Computed values

Crystal; Symmetry; Functional; Result
PdPt2Ni; Pmmm; DFT-PBE; unit cell volume (Z = 1) 57.91 Å³
NbW; Cmmm, orthorhombic; PET-OMAD-S (machine-learned potential); unit cell volume (4 atoms) 66.02 Å³
SrAs2O6; P-31m, trigonal; PET-OMat-S (machine-learned potential); "unit cell volume (9 atoms) 116.9 Å³; volume per atom 12.98 Å³"
Sr2Sb; I4/mmm, tetragonal; DFT-PBEsol; unit cell volume (12 atoms) 433.0 Å³
HfZrCN; P3m1; DFT (r2SCAN); "unit cell volume 49.34 Å³; number of atoms in the cell 4"
RuSF2; P2_1, monoclinic; r2SCAN+rVV10; "unit cell volume 225.6 Å³; number of atoms in the cell 16"
Cd2Hg2SeTe3; Cm, monoclinic; Stillinger-Weber (force field); unit cell volume (16 atoms) 516.6 Å³
SrMg2O3; Immm, orthorhombic; rigid-ion Morse (force field); unit cell volume (Z = 2) 149.4 Å³
FeCoC2O6; R-3, rhombohedral; DFT (LDA); "unit cell volume (hexagonal axes, Z = 3) 262.8 Å³; volume per atom 8.759 Å³"
Mg6TlGaN; F-43m, cubic; r2SCAN+D3(BJ); unit cell volume (36 atoms) 643.1 Å³
UAs2; P4/nmm; r2SCAN0; unit cell volume (Z = 2) 134.9 Å³
AgCu3Al6; P3m1, trigonal; hybrid DFT (HSE06); "unit cell volume 155.5 Å³; number of atoms in the cell 10"
Na4CuAgAs2; Pmma, orthorhombic; r2SCAN+rVV10; "unit cell volume (16 atoms) 343.2 Å³; volume per atom 21.45 Å³"
Cu3Sn; I4/mmm, tetragonal; DFT-PBEsol; "unit cell volume (8 atoms) 110.3 Å³; volume per atom 13.78 Å³"
SnZrI6; R-3, rhombohedral; PET-OMAD-S (machine-learned potential); unit cell volume (hexagonal axes, 24 atoms) 921.0 Å³
TaMo3N4; P-6m2, hexagonal; DFT (r2SCAN); "unit cell volume 81.54 Å³; number of atoms in the cell 8; volume per atom 10.19 Å³"
VCo3; I4/mmm, tetragonal; MACE-MPA-0 (machine-learned potential); "unit cell volume 88.56 Å³; number of atoms in the cell 8"
Na3B6O10Br; Pnma, orthorhombic; DFT (r2SCAN); unit cell volume (Z = 4) 948.8 Å³
Ti5B4S3; P-6m2, hexagonal; DFT-PBEsol; "unit cell volume 134.2 Å³; number of atoms in the cell 12"
HfSTe; F-43m, cubic; vdW-DF-cx; "unit cell volume 1284 Å³; number of atoms in the cell 48"
CsCrS2; R-3m; DFT-PBEsol; unit cell volume (hexagonal axes, Z = 3) 263.6 Å³
InAlZnO4; R3m, rhombohedral; DFT-PBE; unit cell volume (hexagonal axes, 21 atoms) 242.9 Å³
Ru2CoNi; Pmmm, orthorhombic; DFT-PBEsol; unit cell volume (4 atoms) 47.46 Å³
ScTiNO2; I2_12_12_1, orthorhombic; hybrid DFT (HSE06); "unit cell volume (20 atoms) 213.1 Å³; volume per atom 10.65 Å³"
antifluorite Li2Te; -; DFT-PBEsol; "unit cell volume 268.0 Å³; number of atoms in the cell 12"
NbAl4; Cmcm, orthorhombic; DFT (r2SCAN); "unit cell volume (20 atoms) 317.2 Å³; volume per atom 15.86 Å³"
Nb2Se3; P2_1/m, monoclinic; DFT (r2SCAN); "unit cell volume (10 atoms) 206.5 Å³; volume per atom 20.65 Å³"
K2OsCl4Br2; Imm2, orthorhombic; DFT-PBEsol; "unit cell volume (18 atoms) 482.1 Å³; volume per atom 26.78 Å³"
AgGaS2; P3m1; PET-OMat-S (machine-learned potential); unit cell volume (Z = 1) 77.81 Å³
Ag3SbCl2F6; C2/m, monoclinic; DFT (r2SCAN); unit cell volume (Z = 2) 439.7 Å³
Cs4ZnSnBi2Te2; C2/m; hybrid DFT (HSE06); "unit cell volume (40 atoms) 1887 Å³; volume per atom 47.17 Å³"
ScCo3B2; P6/mmm, hexagonal; DFT (r2SCAN); "unit cell volume 60.36 Å³; number of atoms in the cell 6; volume per atom 10.06 Å³"